Computed values

r2SCAN run on Mn3CrV2 (P4/mmm) finished: unscreened Drude plasma frequency ħω_p = 4.61 eV, first (lowest) plasmon energy = 15.32 eV, absorptance averaged over the solar spectrum in the opaque limit = 47 %, T_lum (film thickness 10 nm) = 27 %, hyperbolic spectral bandwidth Δ(ħω) = 0.00 eV, average interband dielectric loss factor ε″ over the 800–2500 nm band = 17
r2SCAN run on L10 ZnPt (P4/mmm) finished: unscreened Drude plasma frequency ħω_p = 7.61 eV, smallest eigenvalue of the unscreened plasma frequency tensor = 6.11 eV, first (lowest) plasmon energy = 19.01 eV, −Re(ε)/Im(ε) at a wavelength of 633 nm = 0.46, absorptance averaged over the solar spectrum in the opaque limit = 32 %, T_lum (film thickness 10 nm) = 33 %
r²SCAN+rVV10 run on Sn5Sb4Te (Immm) finished: unscreened Drude plasma frequency ħω_p = 7.65 eV, smallest eigenvalue of the unscreened plasma frequency tensor = 7.29 eV, first (lowest) plasmon energy = 14.81 eV, −Re(ε)/Im(ε) at a wavelength of 633 nm = 0.89, absorptance averaged over the solar spectrum in the opaque limit = 20 %, T_lum (film thickness 10 nm) = 13 %
r2SCAN run on GaRh (P2_13) finished: unscreened Drude plasma frequency ħω_p = 1.56 eV, first (lowest) plasmon energy = 18.43 eV, −Re(ε)/Im(ε) at a wavelength of 633 nm = 0.16, absorptance averaged over the solar spectrum in the opaque limit = 43 %, T_lum (film thickness 10 nm) = 26 %, average interband dielectric loss factor ε″ over the 800–2500 nm band = 35
r2SCAN run on Al2AuPt9 (P4/mmm) finished: unscreened Drude plasma frequency ħω_p = 4.75 eV, smallest eigenvalue of the unscreened plasma frequency tensor = 3.35 eV, −Re(ε)/Im(ε) at a wavelength of 633 nm = 0.23, absorptance averaged over the solar spectrum in the opaque limit = 32 %, T_lum (film thickness 10 nm) = 15 %, hyperbolic spectral bandwidth Δ(ħω) = 0.00 eV
r2SCAN run on Mn3V2Ta (P4/mmm) finished: unscreened Drude plasma frequency ħω_p = 2.58 eV, smallest eigenvalue of the unscreened plasma frequency tensor = 1.30 eV, first (lowest) plasmon energy = 9.54 eV, absorptance averaged over the solar spectrum in the opaque limit = 42 %, T_lum (film thickness 10 nm) = 17 %, hyperbolic spectral bandwidth Δ(ħω) = 0.00 eV
r2SCAN run on AlGa2Ag3 (Pmmn) finished: unscreened Drude plasma frequency ħω_p = 6.33 eV, smallest eigenvalue of the unscreened plasma frequency tensor = 5.69 eV, first (lowest) plasmon energy = 10.96 eV, −Re(ε)/Im(ε) at a wavelength of 633 nm = 0.94, absorptance averaged over the solar spectrum in the opaque limit = 23 %, T_lum (film thickness 10 nm) = 16 %
r²SCAN+rVV10 run on Sc3Te4 (R3m) finished: unscreened Drude plasma frequency ħω_p = 2.13 eV, smallest eigenvalue of the unscreened plasma frequency tensor = 0.18 eV, first (lowest) plasmon energy = 16.35 eV, interband absorption edge = 0.42 eV, absorptance averaged over the solar spectrum in the opaque limit = 66 %, T_lum (film thickness 10 nm) = 39 %
r2SCAN run on Ru3Y4Li (P4/mmm) finished: unscreened Drude plasma frequency ħω_p = 4.03 eV, smallest eigenvalue of the unscreened plasma frequency tensor = 3.71 eV, first (lowest) plasmon energy = 10.90 eV, −Re(ε)/Im(ε) at a wavelength of 633 nm = 0.06, absorptance averaged over the solar spectrum in the opaque limit = 43 %, T_lum (film thickness 10 nm) = 27 %
r2SCAN run on ZnAg2Zr3 (P4/mmm) finished: unscreened Drude plasma frequency ħω_p = 3.23 eV, smallest eigenvalue of the unscreened plasma frequency tensor = 2.40 eV, first (lowest) plasmon energy = 12.95 eV, −Re(ε)/Im(ε) at a wavelength of 633 nm = 0.25, absorptance averaged over the solar spectrum in the opaque limit = 41 %, T_lum (film thickness 10 nm) = 30 %
r2SCAN run on CaSi (Pnma) finished: unscreened Drude plasma frequency ħω_p = 2.21 eV, smallest eigenvalue of the unscreened plasma frequency tensor = 1.64 eV, first (lowest) plasmon energy = 13.05 eV, interband absorption edge = 0.41 eV, absorptance averaged over the solar spectrum in the opaque limit = 61 %, T_lum (film thickness 10 nm) = 26 %
r2SCAN run on La2Pd4CuAl3 (P-4m2) finished: unscreened Drude plasma frequency ħω_p = 4.53 eV, smallest eigenvalue of the unscreened plasma frequency tensor = 3.14 eV, first (lowest) plasmon energy = 11.86 eV, −Re(ε)/Im(ε) at a wavelength of 633 nm = 0.64, absorptance averaged over the solar spectrum in the opaque limit = 34 %, T_lum (film thickness 10 nm) = 36 %